Cu3TaTeSe2S in Cm, #8 by r²SCAN → V_zz(Se) -8.32 ×10²¹ V/m², selenium electric field gradient (EFG) asymmetry parameter 0.13, V_zz(S) -4.82 ×10²¹ V/m², sulfur electric field gradient (EFG) asymmetry parameter 0.01, magnitude of the S quadrupole coupling constant 8.09 MHz, maximum sulfur nuclear quadrupole resonance (NQR) frequency 4.05 MHz
C8H6ClNO4 in P-1 by r²SCAN+rVV10 → V_zz(N) -1.87 ×10²¹ V/m², nitrogen electric field gradient (EFG) asymmetry parameter 0.31, magnitude of the N quadrupole coupling constant 0.923 MHz, maximum nitrogen nuclear quadrupole resonance (NQR) frequency 0.763 MHz, V_zz(Cl) 37.0 ×10²¹ V/m², chlorine electric field gradient (EFG) asymmetry parameter 0.22
Tl2TeI2Br4 in I4/m, #87 by r²SCAN+rVV10 → V_zz(Tl) -0.90 ×10²¹ V/m², thallium electric field gradient (EFG) asymmetry parameter 0.00, V_zz(Te) -10.2 ×10²¹ V/m², tellurium electric field gradient (EFG) asymmetry parameter 0.00, V_zz(I) 49.3 ×10²¹ V/m², iodine electric field gradient (EFG) asymmetry parameter 0.00
RhIr3Al4 intermetallic in I4/mmm, #139 by r²SCAN → V_zz(Rh) 0.61 ×10²¹ V/m², rhodium electric field gradient (EFG) asymmetry parameter 0.00, V_zz(Al) 0.23 ×10²¹ V/m², aluminum electric field gradient (EFG) asymmetry parameter 0.94, magnitude of the Al quadrupole coupling constant 0.825 MHz, maximum aluminum nuclear quadrupole resonance (NQR) frequency 0.220 MHz
Ag3SbSe2S2 in C2, #5 by r²SCAN+rVV10 → V_zz(Sb) -2.55 ×10²¹ V/m², antimony electric field gradient (EFG) asymmetry parameter 0.41, magnitude of the Sb quadrupole coupling constant 33.4 MHz, maximum antimony nuclear quadrupole resonance (NQR) frequency 9.73 MHz, V_zz(Se) 39.0 ×10²¹ V/m², selenium electric field gradient (EFG) asymmetry parameter 0.37
Li2SbSe3 in C2/m by r²SCAN → V_zz(Sb) 1.02 ×10²¹ V/m², antimony electric field gradient (EFG) asymmetry parameter 0.22, magnitude of the Sb quadrupole coupling constant 13.4 MHz, maximum antimony nuclear quadrupole resonance (NQR) frequency 3.97 MHz
cesium thallium bismuth fluoride CsTl2BiF6 in P2_1/c, #14 by r²SCAN → V_zz(Cs) -11.6 ×10²¹ V/m², cesium electric field gradient (EFG) asymmetry parameter 0.28, magnitude of the Cs quadrupole coupling constant 0.966 MHz, maximum cesium nuclear quadrupole resonance (NQR) frequency 0.205 MHz, V_zz(Tl) 1.46 ×10²¹ V/m², thallium electric field gradient (EFG) asymmetry parameter 0.65
RaNiIO6 in P312, #149 by r²SCAN → V_zz(I) 3.14 ×10²¹ V/m², iodine electric field gradient (EFG) asymmetry parameter 0.48, magnitude of the I quadrupole coupling constant 52.3 MHz, maximum iodine nuclear quadrupole resonance (NQR) frequency 15.0 MHz, V_zz(O) 13.8 ×10²¹ V/m², oxygen electric field gradient (EFG) asymmetry parameter 0.32
cobalt gallium fluoride CoGa2F9 in C2/m, #12 by r²SCAN+U → V_zz(Co) 20.9 ×10²¹ V/m², cobalt electric field gradient (EFG) asymmetry parameter 0.01, magnitude of the Co quadrupole coupling constant 212 MHz, maximum cobalt nuclear quadrupole resonance (NQR) frequency 45.5 MHz, V_zz(Ga) 2.19 ×10²¹ V/m², gallium electric field gradient (EFG) asymmetry parameter 0.08
barium actinium rhodium oxide Ba2AcRhO6 in C2/m, #12 by r²SCAN → V_zz(Ba) -3.09 ×10²¹ V/m², barium electric field gradient (EFG) asymmetry parameter 0.49, magnitude of the Ba quadrupole coupling constant 17.6 MHz, maximum barium nuclear quadrupole resonance (NQR) frequency 9.17 MHz, V_zz(Rh) 11.2 ×10²¹ V/m², rhodium electric field gradient (EFG) asymmetry parameter 0.23
barium platinum phosphide BaPt4P6 in C2/c, #15 by r²SCAN → V_zz(Ba) -4.81 ×10²¹ V/m², barium electric field gradient (EFG) asymmetry parameter 0.41, magnitude of the Ba quadrupole coupling constant 27.4 MHz, maximum barium nuclear quadrupole resonance (NQR) frequency 14.1 MHz
La3NiPd3 intermetallic in Imm2, #44 by r²SCAN → V_zz(Ni) 5.61 ×10²¹ V/m², nickel electric field gradient (EFG) asymmetry parameter 0.66, magnitude of the Ni quadrupole coupling constant 22.0 MHz, maximum nickel nuclear quadrupole resonance (NQR) frequency 11.7 MHz